Calculated properties

According to r2SCAN meta-GGA, SrAlGe (space group #187) has a field gradient Vzz (Sr) of 1.59 ×10²¹ V/m², a field gradient's asymmetry (Sr) of 0.00, a quadrupole coupling size (Sr) of 11.7 MHz, a highest NQR line (Sr) of 1.95 MHz, a field gradient Vzz (Al) of 0.14 ×10²¹ V/m² and a field gradient's asymmetry (Al) of 0.00.
At the r2SCAN meta-GGA level, Y₃Ru₄Al₁₂ (space group #194) shows a field gradient Vzz (Y) of 6.70 ×10²¹ V/m² and a field gradient's asymmetry (Y) of 0.13.
According to r2SCAN meta-GGA, TiMo2AlC2 (space group P63/mmc) has a field gradient Vzz (Ti) of 1.04 ×10²¹ V/m², a field gradient's asymmetry (Ti) of 0.00, a quadrupole coupling size (Ti) of 6.20 MHz, a highest NQR line (Ti) of 1.33 MHz, a field gradient Vzz (Mo) of 2.25 ×10²¹ V/m² and a field gradient's asymmetry (Mo) of 0.00.
At the r2SCAN+rVV10 level, KCuSe₃ (space group #15) shows a field gradient Vzz (K) of -0.89 ×10²¹ V/m², a field gradient's asymmetry (K) of 0.47, a quadrupole coupling size (K) of 1.30 MHz, a highest NQR line (K) of 0.675 MHz, a field gradient Vzz (Cu) of 4.74 ×10²¹ V/m² and a field gradient's asymmetry (Cu) of 0.64.
According to r2SCAN meta-GGA, BiIrO4 (space group P21/c) has a field gradient Vzz (Bi) of 16.2 ×10²¹ V/m², a field gradient's asymmetry (Bi) of 0.80, a quadrupole coupling size (Bi) of 165 MHz and a highest NQR line (Bi) of 26.1 MHz.
At the r2SCAN+rVV10 level, CsAgPaSe₄ (space group #11) shows a field gradient Vzz (Cs) of 3.91 ×10²¹ V/m², a field gradient's asymmetry (Cs) of 0.78, a quadrupole coupling size (Cs) of 0.324 MHz, a highest NQR line (Cs) of 0.065 MHz, a field gradient Vzz (Ag) of -9.13 ×10²¹ V/m² and a field gradient's asymmetry (Ag) of 0.46.
According to r2SCAN meta-GGA, YMg₁₄Al (space group #38) has a field gradient Vzz (Y) of 3.60 ×10²¹ V/m², a field gradient's asymmetry (Y) of 0.72, a field gradient Vzz (Al) of -2.79 ×10²¹ V/m², a field gradient's asymmetry (Al) of 0.06, a quadrupole coupling size (Al) of 9.87 MHz and a highest NQR line (Al) of 2.96 MHz.
At the r2SCAN meta-GGA level, Sc₅Al₂Sn (space group #140) shows a field gradient Vzz (Al) of -1.47 ×10²¹ V/m², a field gradient's asymmetry (Al) of 0.39, a quadrupole coupling size (Al) of 5.20 MHz, a highest NQR line (Al) of 1.52 MHz, a field gradient Vzz (Sn) of -5.22 ×10²¹ V/m² and a field gradient's asymmetry (Sn) of 0.00.
According to r2SCAN meta-GGA, Ti₃Al₂O (space group #213) has a field gradient Vzz (Ti) of -3.92 ×10²¹ V/m², a field gradient's asymmetry (Ti) of 0.86, a quadrupole coupling size (Ti) of 23.4 MHz, a highest NQR line (Ti) of 4.62 MHz, a field gradient Vzz (Al) of -1.31 ×10²¹ V/m² and a field gradient's asymmetry (Al) of 0.00.
According to r2SCAN+U+rVV10, TlTi2Br6 (space group C2/m) has a field gradient Vzz (Tl) of -8.60 ×10²¹ V/m², a field gradient's asymmetry (Tl) of 0.28, a field gradient Vzz (Ti) of 5.01 ×10²¹ V/m², a field gradient's asymmetry (Ti) of 0.66, a quadrupole coupling size (Ti) of 29.9 MHz and a highest NQR line (Ti) of 6.11 MHz.
At the r2SCAN+rVV10 level, K₃Pb₂PaS₆ (space group #12) shows a field gradient Vzz (Pb) of 0.45 ×10²¹ V/m², a field gradient's asymmetry (Pb) of 0.86, a field gradient Vzz (Pa) of 8.63 ×10²¹ V/m² and a field gradient's asymmetry (Pa) of 0.03.
At the r2SCAN meta-GGA level, Sc₅Mn (space group #12) shows a field gradient Vzz (Mn) of -1.30 ×10²¹ V/m², a field gradient's asymmetry (Mn) of 0.88, a quadrupole coupling size (Mn) of 10.4 MHz and a highest NQR line (Mn) of 2.81 MHz.
At the r2SCAN meta-GGA level, ordered ScTe₀.₅Se₀.₅ (space group #187) shows a field gradient Vzz (Se) of 1.14 ×10²¹ V/m² and a field gradient's asymmetry (Se) of 0.00.
At the r2SCAN+U level, Li3MnV(P2O7)2 (space group P1) shows a field gradient Vzz (Mn) of 0.46 ×10²¹ V/m², a field gradient's asymmetry (Mn) of 0.18, a quadrupole coupling size (Mn) of 3.68 MHz, a highest NQR line (Mn) of 1.10 MHz, a field gradient Vzz (V) of -8.02 ×10²¹ V/m² and a field gradient's asymmetry (V) of 0.45.
According to r2SCAN meta-GGA, Ti₂Mn₂RhIrGa₂ (space group #115) has a field gradient Vzz (Ti) of 1.15 ×10²¹ V/m², a field gradient's asymmetry (Ti) of 0.07, a quadrupole coupling size (Ti) of 6.88 MHz, a highest NQR line (Ti) of 1.47 MHz, a field gradient Vzz (Rh) of 0.51 ×10²¹ V/m² and a field gradient's asymmetry (Rh) of 0.00.
According to r2SCAN meta-GGA, Ba₃Rh₂Hg₂ (space group #12) has a field gradient Vzz (Rh) of -6.07 ×10²¹ V/m² and a field gradient's asymmetry (Rh) of 0.21.
According to r2SCAN+U+rVV10, CsPbCoCl₅ (space group #15) has a field gradient Vzz (Cs) of 7.12 ×10²¹ V/m², a field gradient's asymmetry (Cs) of 0.65, a quadrupole coupling size (Cs) of 0.590 MHz, a highest NQR line (Cs) of 0.121 MHz, a field gradient Vzz (Pb) of -23.6 ×10²¹ V/m² and a field gradient's asymmetry (Pb) of 0.32.
According to r2SCAN+rVV10, MnTaTe₄ (space group #12) has a field gradient Vzz (Mn) of 2.07 ×10²¹ V/m², a field gradient's asymmetry (Mn) of 0.70, a quadrupole coupling size (Mn) of 16.5 MHz, a highest NQR line (Mn) of 4.60 MHz, a field gradient Vzz (Ta) of 13.5 ×10²¹ V/m² and a field gradient's asymmetry (Ta) of 0.73.
According to r2SCAN meta-GGA, Ba₂Au₃Ge (space group #25) has a field gradient Vzz (Ge) of 3.96 ×10²¹ V/m², a field gradient's asymmetry (Ge) of 0.90, a quadrupole coupling size (Ge) of 18.8 MHz and a highest NQR line (Ge) of 2.92 MHz.
At the r2SCAN meta-GGA level, Y₂Hf₄In₃N₃ (space group #15) shows a field gradient Vzz (Y) of 4.32 ×10²¹ V/m² and a field gradient's asymmetry (Y) of 0.43.
At the r2SCAN meta-GGA level, K₂FeC₄O₄ (space group #70) shows a field gradient Vzz (K) of 1.18 ×10²¹ V/m², a field gradient's asymmetry (K) of 0.41, a quadrupole coupling size (K) of 1.71 MHz, a highest NQR line (K) of 0.882 MHz, a field gradient Vzz (Fe) of 1.31 ×10²¹ V/m² and a field gradient's asymmetry (Fe) of 0.19.
At the r2SCAN meta-GGA level, SrPd5P3 (space group Cmcm) shows a field gradient Vzz (Sr) of 2.06 ×10²¹ V/m², a field gradient's asymmetry (Sr) of 0.31, a quadrupole coupling size (Sr) of 15.2 MHz and a highest NQR line (Sr) of 2.52 MHz.
At the r2SCAN meta-GGA level, Mg2BiS (space group R-3m) shows a field gradient Vzz (Mg) of -0.62 ×10²¹ V/m², a field gradient's asymmetry (Mg) of 0.00, a quadrupole coupling size (Mg) of 2.99 MHz, a highest NQR line (Mg) of 0.897 MHz, a field gradient Vzz (Bi) of -49.4 ×10²¹ V/m² and a field gradient's asymmetry (Bi) of 0.00.
At the r2SCAN meta-GGA level, Ni₂Pt₂Cu (space group #71) shows a field gradient Vzz (Ni) of 1.42 ×10²¹ V/m², a quadrupole coupling size (Ni) of 5.57 MHz, a highest NQR line (Ni) of 2.88 MHz, a field gradient Vzz (Cu) of -3.09 ×10²¹ V/m² and a field gradient's asymmetry (Cu) of 0.18.
According to r2SCAN meta-GGA, AgScCr2O8·2H2O (space group P-1) has a field gradient Vzz (Cr) of -1.00 ×10²¹ V/m², a field gradient's asymmetry (Cr) of 0.28, a quadrupole coupling size (Cr) of 3.64 MHz and a highest NQR line (Cr) of 1.85 MHz.
At the r2SCAN meta-GGA level, Cs2LiCr(CN)6 (space group Fm-3m) shows a field gradient Vzz (Cs) of 0.00 ×10²¹ V/m², a field gradient Vzz (Li) of 0.00 ×10²¹ V/m², a field gradient Vzz (Cr) of 0.006 ×10²¹ V/m², a field gradient's asymmetry (Cr) of 0.00, a quadrupole coupling size (Cr) of 0.022 MHz and a highest NQR line (Cr) of 0.011 MHz.
According to r2SCAN meta-GGA, Ca₂Pt₄CuSi₃ (space group #115) has a field gradient Vzz (Ca) of 1.09 ×10²¹ V/m², a field gradient's asymmetry (Ca) of 0.25, a quadrupole coupling size (Ca) of 1.07 MHz, a highest NQR line (Ca) of 0.228 MHz, a field gradient Vzz (Cu) of 0.53 ×10²¹ V/m² and a field gradient's asymmetry (Cu) of 0.00.
According to r2SCAN meta-GGA, ScMg₂Rh (space group #139) has a field gradient Vzz (Sc) of 0.90 ×10²¹ V/m², a field gradient's asymmetry (Sc) of 0.00, a quadrupole coupling size (Sc) of 4.81 MHz, a highest NQR line (Sc) of 1.03 MHz, a field gradient Vzz (Rh) of 0.97 ×10²¹ V/m² and a field gradient's asymmetry (Rh) of 0.00.
According to r2SCAN meta-GGA, Na₃PdIn₃O₈ (space group #166) has a field gradient Vzz (Na) of -0.67 ×10²¹ V/m², a field gradient's asymmetry (Na) of 0.28, a quadrupole coupling size (Na) of 1.70 MHz, a highest NQR line (Na) of 0.858 MHz, a field gradient Vzz (In) of 8.71 ×10²¹ V/m² and a field gradient's asymmetry (In) of 0.15.
According to r2SCAN meta-GGA, V₆W₅Ge (space group #71) has a field gradient Vzz (Ge) of 1.65 ×10²¹ V/m², a field gradient's asymmetry (Ge) of 0.62, a quadrupole coupling size (Ge) of 7.80 MHz and a highest NQR line (Ge) of 1.26 MHz.
According to r2SCAN+rVV10, NaLiPaCl6 (space group P-31c) has a field gradient Vzz (Na) of 0.00 ×10²¹ V/m², a field gradient Vzz (Li) of -0.016 ×10²¹ V/m², a field gradient's asymmetry (Li) of 0.00, a quadrupole coupling size (Li) of 0.015 MHz, a highest NQR line (Li) of 0.008 MHz and a field gradient Vzz (Cl) of -3.53 ×10²¹ V/m².
At the r2SCAN meta-GGA level, PaNi₂H₆ (space group #191) shows a field gradient Vzz (Ni) of 4.20 ×10²¹ V/m², a field gradient's asymmetry (Ni) of 0.00, a quadrupole coupling size (Ni) of 16.5 MHz, a highest NQR line (Ni) of 8.23 MHz, a field gradient Vzz (H) of -0.25 ×10²¹ V/m² and a field gradient's asymmetry (H) of 0.18.